Calculations on Zr3O3N2 [Cm, #8] with DFT-r2SCAN (remark: signs depend on the cell's orientation) yield an electro-optic tensor element r21 of -1.20 pm/V, an electro-optic tensor element r51 of -0.38 pm/V, an electro-optic tensor element r13 of 0.28 pm/V and an electro-optic tensor element r33 of 0.23 pm/V. Calculations on BaSrMgAsP [Cmc2_1, #36] with r2SCAN and r2SCAN+rVV10 (remark: signs depend on the cell's orientation) yield an electro-optic tensor element r33 of 4.17 pm/V, an electro-optic tensor element r13 of -1.51 pm/V, an electro-optic tensor element r42 of -1.49 pm/V, an electro-optic tensor element r51 of -0.98 pm/V and an electro-optic tensor element r23 of -0.97 pm/V. Calculations on Zn2TeSe [P3m1] with r2SCAN and r2SCAN+rVV10 (remark: signs depend on the cell's orientation) yield an electro-optic tensor element r33 of 3.41 pm/V, an electro-optic tensor element r13 of -1.19 pm/V, an electro-optic tensor element r51 of -1.07 pm/V and an electro-optic tensor element r22 of 0.80 pm/V. With r2SCAN and r2SCAN+rVV10, we obtain for InSbSe [Cm, #8] (remark: signs depend on the cell's orientation) an electro-optic tensor element r33 of -3.48 pm/V, an electro-optic tensor element r11 of -3.14 pm/V, an electro-optic tensor element r13 of -2.68 pm/V, an electro-optic tensor element r31 of -2.66 pm/V, an electro-optic tensor element r51 of -2.41 pm/V and an electro-optic tensor element r53 of -1.48 pm/V. With DFT-r2SCAN, we obtain for AgPtPS2 [Cmc2_1, #36] (remark: signs depend on the cell's orientation) an electro-optic tensor element r42 of -4.03 pm/V, an electro-optic tensor element r23 of -3.66 pm/V, an electro-optic tensor element r33 of 1.01 pm/V, an electro-optic tensor element r51 of -0.06 pm/V and an electro-optic tensor element r13 of -0.03 pm/V. Calculations on HfP2S6 [Fdd2] with r2SCAN and r2SCAN+rVV10 (remark: signs depend on the cell's orientation) yield an electro-optic tensor element r23 of 4.35 pm/V, an electro-optic tensor element r42 of 3.71 pm/V, an electro-optic tensor element r33 of -3.60 pm/V, an electro-optic tensor element r13 of 1.62 pm/V and an electro-optic tensor element r51 of 0.42 pm/V. Calculations on BaYMgNbO6 [P1, #1] with DFT-r2SCAN (remark: signs depend on the cell's orientation) yield an electro-optic tensor element r11 of -1.34 pm/V, an electro-optic tensor element r23 of -0.87 pm/V, an electro-optic tensor element r31 of -0.80 pm/V, an electro-optic tensor element r61 of -0.58 pm/V, an electro-optic tensor element r42 of -0.53 pm/V and an electro-optic tensor element r63 of -0.46 pm/V. With DFT-r2SCAN, we obtain for Ag3(SeO4)F [P-43m, #215] (remark: signs depend on the cell's orientation) an electro-optic tensor element r41 of 0.57 pm/V. With DFT-r2SCAN, we obtain for Ag2ZnSiO4 [Pc, #7] (remark: signs depend on the cell's orientation) an electro-optic tensor element r51 of -0.44 pm/V, an electro-optic tensor element r62 of -0.42 pm/V, an electro-optic tensor element r42 of -0.38 pm/V and an electro-optic tensor element r21 of -0.17 pm/V. With DFT-r2SCAN, we obtain for ZnGeAsP [Cc, #9] (remark: signs depend on the cell's orientation) an electro-optic tensor element r53 of 0.19 pm/V, an electro-optic tensor element r62 of 0.18 pm/V, an electro-optic tensor element r31 of 0.14 pm/V and an electro-optic tensor element r33 of -0.04 pm/V. Calculations on gamma-eucryptite (LiAlSiO4) [Pc] with DFT-r2SCAN (remark: signs depend on the cell's orientation) yield an electro-optic tensor element r23 of -0.15 pm/V, an electro-optic tensor element r11 of -0.14 pm/V, an electro-optic tensor element r42 of -0.09 pm/V and an electro-optic tensor element r21 of 0.04 pm/V. Calculations on itsiite (Ba2CaSi4B2O14) with DFT-r2SCAN (remark: signs depend on the cell's orientation) yield an electro-optic tensor element r41 of 0.67 pm/V and an electro-optic tensor element r63 of 0.41 pm/V.